## tetragonal WPd5Cu4 (P4/mmm, tetragonal)
EAM (force field) results
remark: doubtful: it relaxed to a cell whose proportions differ from the given one's by over 8%
unit cell volume (Z = 1): 141.4 Å³
volume per atom: 14.14 Å³

## monoclinic AlIn3B2P2As4 (C2, monoclinic)
MACE-MPA-0+D3(BJ) (machine-learned potential) results
cell volume V: 515.8 Å³
number of formula units Z: 2

## chalcopyrite AgInSe2 (I-42d)
r²SCAN+D3(BJ) results
volume of the conventional unit cell (Z = 4): 441.7 Å³

## RbOs2O6 beta-pyrochlore
r²SCAN0 results
conventional cell volume (Z = 8): 1017 Å³
volume per atom: 14.13 Å³

## orthorhombic BaZn2Ga5 (Immm, orthorhombic)
r2SCAN results
unit cell volume: 323.5 Å³
number of formula units Z: 2

## orthorhombic Ta2Si2CGe3 (Cmm2, orthorhombic)
PET-MAD-S 1.6 (machine-learned potential) results
unit cell volume: 278.4 Å³
number of atoms in the cell: 16

## monoclinic MoWS2Se2 (Cm, monoclinic)
r²SCAN+D3(BJ) results
unit cell volume: 230.8 Å³
number of formula units Z: 2

## cubic Li2PdSn (F-43m, cubic)
PBE results
unit cell volume: 260.0 Å³
number of atoms in the cell: 16

## V3CrAl2C2 (P3m1)
r2SCAN results
unit cell volume (8 atoms): 93.92 Å³

## MnP-type RhAs
HSE06 results
cell volume V: 122.2 Å³
number of atoms in the cell: 8

## orthorhombic Ca2OsO4 (Cmce, orthorhombic)
LDA results
remark: doubtful
unit cell volume: 337.0 Å³
number of atoms in the cell: 28

## tetragonal KLaZr2O6 (P4/mmm, tetragonal)
mBEEF results
volume of the unit cell (Z = 1): 141.1 Å³

## monoclinic In3Se2S (Cm, monoclinic)
LDA results
unit cell volume: 653.8 Å³
number of atoms in the cell: 24

## tetragonal Li7TaO4F4 (I4/mmm, tetragonal)
r2SCAN results
volume of the conventional unit cell (Z = 2): 270.4 Å³

## cubic HfNiGe (F-43m, cubic)
PBE results
volume of the conventional unit cell: 202.0 Å³
number of formula units Z: 4
volume per atom: 16.83 Å³

## tetragonal Li16Cu5Al11 (P-4m2, tetragonal)
r2SCAN results
cell volume V: 459.5 Å³
number of atoms in the cell: 32

## K4Ge(P2S6)2 (C2/c)
BEEF-vdW results
unit cell volume (Z = 4): 2386 Å³

## trigonal LaScPt2Ge2 (P-3m1, trigonal)
MS-B86bl results
volume of the unit cell: 118.1 Å³
number of formula units Z: 1
volume per atom: 19.69 Å³

## CaPd2Sn (R-3m)
r2SCAN results
unit-cell volume (hexagonal axes): 255.7 Å³
number of formula units Z: 3

## trigonal Co7Pt (P-3m1, trigonal)
r2SCAN results
unit cell volume: 182.1 Å³
number of atoms in the cell: 16
volume per atom: 11.38 Å³

## tetragonal Rb2TlPO4 (I-42m, tetragonal)
r2SCAN results
volume of the conventional unit cell (Z = 2): 313.5 Å³

## monoclinic Cs2K2OsO4 (C2/m, monoclinic)
r2SCAN results
unit-cell volume: 397.0 Å³
number of formula units Z: 2

## tetragonal Nb2Ag (I4/mmm, tetragonal)
PBEsol results
volume of the conventional unit cell (6 atoms): 102.8 Å³

## tetragonal SrIr2Si2 (I4/mmm, tetragonal)
r²SCAN+SOC results
unit-cell volume (Z = 2): 178.0 Å³

## tetragonal Dy2Re3Si5 (P4/mnc, tetragonal)
r2SCAN results
volume of the unit cell: 658.8 Å³
number of formula units Z: 4

## monoclinic MgHg2S3 (Cm, monoclinic)
PET-MAD-S 1.6 (machine-learned potential) results
unit cell volume (24 atoms): 598.9 Å³
volume per atom: 24.95 Å³

## Na2HgSiS4 (I-42m)
HSE06 results
cell volume V: 390.5 Å³
number of atoms in the cell: 16

## rhombohedral Mn7SnO12 (R-3, rhombohedral)
PBE+U results
cell volume V (hexagonal axes): 643.8 Å³
number of atoms in the cell: 60

## orthorhombic Hf2WC2N (Imm2, orthorhombic)
r2SCAN results
unit-cell volume (Z = 2): 138.0 Å³

## trigonal Fe2SnGe (P3m1, trigonal)
r2SCAN results
cell volume: 1374 Å³
number of formula units Z: 18

## C14H12F12I2N2 (P-1)
LDA results
unit-cell volume: 438.5 Å³
number of atoms in the cell: 42

## tetragonal SrSc2In3 (P4/mmm, tetragonal)
r²SCAN+SOC results
cell volume: 153.4 Å³
number of formula units Z: 1